Task: estimate the Boltzmann equation in the hybrid HSE06 result for silver titanium fluoride (AgTiF6) (No. 2).
Answer: phonon ⟨Γ/ω⟩ at 300 K (HSE06, BTE) 10.83 %